In₂Al₂AsP₃ (space group P4̄m2, tetragonal); r2SCAN; lowest zone-centre optic mode frequency (negative when imaginary): 64.00 cm^-1; orientation-averaged linear thermal expansion coefficient α_L(300 K): 4.354 ppm/°C; Gruneisen gamma at 300 K: 0.640; Cp (300 K): 175.84 J/(mol K); S at 298.15 K: 219.28 J/(mol K)
La3Cu4Al2 (space group C2/m); r2SCAN; energy above the convex hull: 3 meV per atom; cohesion energy: 4.16 eV atom⁻¹; Fermi-level density of states: 0.75 per eV per atom; bare linear specific-heat coefficient γ_b: 15.93 mJ/(mol K²); theoretical density: 6.27 g cm⁻³
Ni₅Pt₆ intermetallic (space group P2/m, monoclinic); r2SCAN; energy above the convex hull: 82 meV per atom; cohesion energy: 5.26 eV atom⁻¹; Fermi-level density of states: 0.89 per eV per atom; bare linear specific-heat coefficient γ_b: 23.0 mJ/(mol K²); theoretical density: 15.82 g cm⁻³; ΔE_f with SOC: -0.036 eV atom⁻¹
ordered HgTe₀.₈Se₀.₂ (space group R3m, rhombohedral); r2SCAN+rVV10; energy above the convex hull: 14 meV per atom; cohesion energy: 1.81 eV atom⁻¹; Fermi-level density of states: 0.013 per eV per atom; bare linear specific-heat coefficient γ_b: 0.06 mJ/(mol K²); theoretical density: 7.88 g cm⁻³; ΔE_f with SOC: -0.183 eV atom⁻¹